Q: What does r²SCAN+rVV10 give for Cs3VO3S (space group P21/m)?
A: The electron mass parallel to the b-axis is 3.0 m_e, the m$_e$* (19° from [100]) is 3.4 m_e and the electron effective mass in a direction tilted 19 degrees from the perpendicular to the ab plane is 6.1 m_e.

Task: estimate the r2SCAN result for Cu$_3$Al (space group I4/mmm, No. 139).
Answer: real permittivity ε′ at 633 nm -11 and imaginary part of the dielectric constant at a wavelength of 633 nm 3.0

Q: What does r²SCAN with HSE06 band edges give for a missing lead atom in Pb$_5$Zr$_4$TiO$_{15}$ (space group Cm, No. 8) (lattice site 2a (-0.0 0 0.8), growth environment most favourable for its incorporation)?
A: The ΔH$_f$ (E$_F$ = E$_{VBM}$ + E$_g$/2) is 0.04 eV.

Task: estimate the WC result for double perovskite Ca$_2$LaTaO$_6$.
Answer: conduction-band effective mass 1.08 m_e

Q: What does Meep, on r²SCAN+rVV10 give for BaHgSn (space group P63/mmc)?
A: The 248 nm extinction ratio as a wire-grid polarizer is 23.1 dB and the wire-grid transmission for the passed polarisation at 248 nm is 44 %.

Q: What does HSE06 with spin–orbit coupling give for HgSnSe (space group P3m1)?
A: The undoped Seebeck coefficient at room temperature in the density-of-states scattering model is -5 μV/K, the undoped Seebeck coefficient at 600 K in the density-of-states scattering model is -6 μV/K and the undoped Seebeck coefficient at 900 K in the density-of-states scattering model is -2 μV/K.

Q: What does HSE06 give for ordered ZrTe$_{0.25}$Se$_{1.75}$ (space group P3m1, No. 156)?
A: The calculated direct band gap is 0.85 eV and the calculated E$_g$^SOC is 0.48 eV.

Task: estimate the r2SCAN result for KNaGdTaO$_5$ (space group P4/nmm, No. 129).
Answer: B/G ratio 2.04, longitudinal elastic wave velocity (v$_l$) 4.87 km s⁻¹, shear wave velocity 2.65 km s⁻¹, mean acoustic wave velocity 2.96 km s⁻¹, Debye temperature 360 K and κ$_L$,min 0.95 W/mK